At the hybrid DFT (HSE06) level, BiZnO2I (P21/m) shows a calculated energy gap of 3.53 eV.
At the DFT (r2SCAN) level, AcCoC₂ (#38) shows a calculated energy gap of 0.00 eV.
According to hybrid DFT (HSE06), C₁₅H₁₃N₃O₄ (#4) has a calculated energy gap of 2.54 eV.
According to DFT (r2SCAN), MnPtS₂ (#166) (remark: doubtful: it relaxed to a cell whose proportions differ from the given one's by over 8%) has a calculated energy gap of 0.00 eV.
According to DFT (r2SCAN), Tl₂PaW₃O₁₂ (#166) has a calculated energy gap of 0.00 eV.
At the r2SCANh level, PbN₃Br (#11) shows a calculated energy gap of 3.84 eV.
According to DFT (PBEsol), A15 V₃Pd (+0.5% axial strain in the [111] direction) has a calculated energy gap of 0.00 eV. Experiment gives unstrained V3Pd (A15, Pm-3n) a band gap of 0 eV (a metal, no gap).
According to MVS, LiMgAlO₃ (#44) has a calculated energy gap of 6.53 eV.
According to hybrid DFT (HSE06), Na4O(CO3) (P1) has a calculated energy gap of 3.27 eV.
At the DFT (r2SCAN) level, Sc4AgAlSi4 (P4/m) shows a calculated energy gap of 0.00 eV.
At the hybrid DFT (HSE06) level, Cs₃(B₁₂H₁₂)Br (#166) shows a calculated energy gap of 6.05 eV.
At the DFT-LDA level, BeMgSn₂As₄ (#121) (remark: doubtful: the gap is so narrow that the bands may be crossed or inverted) shows a calculated energy gap of 0.05 eV.
According to hybrid DFT (HSE06), LiTa₃Ir₄Sb₄ (#121) has a calculated energy gap of 1.31 eV.
At the hybrid DFT (HSE06) level, PtGeTe (#29) shows a calculated energy gap of 0.33 eV.
According to hybrid DFT (HSE06), Sr₇TiN₆ (#60) has a calculated energy gap of 2.41 eV.
At the HSE06+D3 level, C9H11ClN2O (P-1) (at 0.5 GPa) shows a calculated energy gap of 3.77 eV.